{"formula": "ordered Ga0.25Sc0.25Al0.5N", "sg": "I-4m2, No. 119", "xc": "M11", "calculated lowest direct bandgap [eV]": 8.654}